Calculated properties

formula, symmetry, theory, remark, result
ZnCd3S2Se2, R3m, Stillinger-Weber (force field), -, cell volume (hexagonal axes) 593.4 Å³; number of formula units Z 3
Ti4SbN2S, P-6m2, r2SCAN, -, cell volume (8 atoms) 106.5 Å³
SnGe11, P3m1, PET-OMAD-S (machine-learned potential), -, cell volume (Z = 1) 285.0 Å³
GaAlIn4Sc6, I4/mmm, r2SCAN, -, cell volume (Z = 2) 506.9 Å³
AlInGe, P6_3/mmc, r2SCAN+D3(BJ), doubtful: it relaxed to a cell whose proportions differ from the given one's by over 8%, cell volume (6 atoms) 137.8 Å³
In2O (indium suboxide), Pn-3m, WC, -, cell volume 132.1 Å³; number of atoms in the cell 6
Ga23Si2As12P11, Cm, HSE06, -, cell volume (96 atoms) 2076 Å³
RbAs3O8, C2/c, HSE06, -, cell volume 698.4 Å³; number of formula units Z 4; volume per atom 14.55 Å³
Co3Ir3MoTi, P-4m2, PBEsol, -, cell volume (8 atoms) 101.9 Å³
BaSr2In2O6, I4mm, r2SCAN, -, cell volume (Z = 2) 355.5 Å³
SnNaN, P6_3mc, rev-vdW-DF2, -, cell volume 106.9 Å³; number of formula units Z 2; volume per atom 17.82 Å³
ScPdIn5, P4/mmm, r2SCAN, -, cell volume (7 atoms) 156.3 Å³
V3KO5, P-1, r2SCAN+U, -, cell volume 211.7 Å³; number of atoms in the cell 18
Ca2CrO3Br, P4/nmm, HSE06+D3(BJ), not the ground state, cell volume (Z = 2) 204.9 Å³; volume per atom 14.64 Å³
PtK2As2, Pnma, r2SCAN, -, cell volume 636.8 Å³; number of atoms in the cell 20
AgSr2LiSb2, P-6m2, PBEsol, -, cell volume 163.2 Å³; number of formula units Z 1; volume per atom 27.20 Å³
GeS2 (germanium disulfide), P2_1, PET-MAD-S 1.6 (machine-learned potential), -, cell volume (Z = 4) 304.3 Å³
CoSi2, I4/mmm, PET-OMat-S (machine-learned potential), -, cell volume (Z = 2) 72.46 Å³
PdYP, F-43m, LDA, -, cell volume (Z = 4) 230.1 Å³
AlB5N4Sb2, Cm, PBEsol, -, cell volume (24 atoms) 332.4 Å³
CuAsTe, Pnma, r2SCAN+rVV10, -, cell volume 291.8 Å³; number of atoms in the cell 12
MoTa4NbC6, P3m1, PBEsol, -, cell volume 129.8 Å³; number of atoms in the cell 12
SnCoZr, P-62m, r2SCAN, -, cell volume (Z = 3) 158.8 Å³; volume per atom 17.64 Å³
AlCu7, Fm-3m, PET-OMAD-S (machine-learned potential), -, cell volume 373.5 Å³; number of atoms in the cell 32